NaB3 in P4/mbm, Na-site Zr (ZrNa) by the study of a defect (r²SCAN, against HSE06's band edges) → defect's formation energy in mid-gap, under the growth that favours it 4.12 eV, defect's formation energy in mid-gap on its cheapest site, under the growth that favours it 4.12 eV
calcite-type vanadium borate, double counting: following, bands: pbesol, kelvin: 600 by PBEsol+DMFT at 600 K with no U on the anions → magnetic ions' share of the states at the poorer edge of the gap by DMFT, taken as 0 if there is no gap or a wide band sets it 86 %
Lu4Zr3O12 in P-1 by r2SCAN → electron density of states mass 8.7 m_e, effective density of conduction states at 300 K 6.5e+20 per cm³, distance to the next conduction band 0.05 eV, hole mass 12 m_e, hole density of states mass 11 m_e, effective density of valence states at 300 K 9.2e+20 per cm³
NiPtP in Pmn21 by r2SCAN → colour CIELAB (L*) 76, colour CIELAB (a*) 2, colour CIELAB (b*) 0.00, colour CIELAB (C*) 2
EuTiO3Cl in C2/m by r²SCAN shifted to the HSE06 gap → refractive index at 589 nm (at 47° from c) 2.02, refractive index at 589 nm (at 30° from a) 2.09, refractive index at 589 nm (along b) 2.14
KFeNp2S4 in Cmcm by r2SCAN → electron density of states mass 1.4 m_e, effective density of conduction states at 300 K 4e+19 per cm³, distance to the next conduction band of its spin 0.00 eV, hole mass 6.5 m_e, hole density of states mass 6.2 m_e, effective density of valence states at 300 K 3.9e+20 per cm³
La3ScSe4 in Cmmm by r²SCAN+rVV10 (remark: metallic, and in good metals electrons carry most of the heat) → bulk over shear modulus 2.34, longitudinal sound speed 4.45 km/s, transverse sound speed 2.32 km/s, mean sound speed 2.60 km/s, Debye temperature 260 K, minimum lattice thermal conductivity 0.57 W/(m K)
orthorhombic perovskite calcium zirconium sulfide by r2SCAN → elastic constant (C44) 26.9 GPa, elastic constant (C55) 47.5 GPa, elastic constant (C66) 45.5 GPa
BaRhZn2 in R3m, lattice parameters set to BaRhCu2 values by HSE12s+SOC → density of states within about 0.2 eV of the Fermi level 0.426 states/eV per atom, mean Fermi velocity 4.547 10⁵ m/s
Si0.625Ge0.375/Si0.3125Ge0.59375Sn0.09375 on Ge(110) by HSE06 + SOC → electron barrier from the first layer into the second 0.206 eV, hole barrier from the first layer into the second -0.264 eV, calculated first layer's gap 0.867 eV, calculated second layer's gap 0.810 eV
CsNa2As in Pmmn, (001) slab by r²SCAN+rVV10 → surface energy 0.4 J/m²
Eu3Al2As4 in C2/c by r²SCAN+rVV10 → states at the Fermi level 0.048 per eV per atom
TiV2Cr in Fm-3m by MACE-MPA-0 (machine-learned potential) (remark: without LO-TO splitting) → highest zone-center phonon frequency 235 cm⁻¹
Ti3Sn7O20 in Cmmm, (010) slab, terminated by 5 O, with Ti3Sn7O10 beneath, from the bulk band edges by r2SCAN → surface ionization energy 7.8 eV
CoPaTe2 in R3m by r²SCAN+rVV10 → site moments (Co) 0.69 μB, site moments (Pa) -0.48 μB
KVO2(SO4) in P212121 by r2SCAN → vibrational free energy (50 K) 84 meV/atom, vibrational free energy (100 K) 81 meV/atom, vibrational free energy (200 K) 70 meV/atom, vibrational free energy (298 K) 53 meV/atom, vibrational free energy (600 K) -35 meV/atom, vibrational free energy (1000 K) -202 meV/atom